{"compound": "Ba3O2Se", "space_group": "#139", "system": "with the lattice vectors of Ba3O2S", "method": "HSE06@PBE", "calculated minimum direct energy gap [eV]": 2.477}
{"compound": "defect chalcopyrite HgGa2S4", "space_group": "#82", "measured": "density = 5 g/cm³ (defect chalcopyrite)", "method": "DFT (PBE)", "density ρ [g/cc]": 4.69, "E_hull (compound itself excluded from the hull) [meV/atom]": -29, "cohesive energy per atom [eV/atom]": 3.08}
{"compound": "Li2TiCl6", "space_group": "#162", "method": "r²SCAN+rVV10", "volume per atom [Å³/atom]": 20}
{"compound": "CdCl2", "system": "2D sheet", "method": "DFT-LDA", "formation energy from the elements [eV/atom]": -1.2}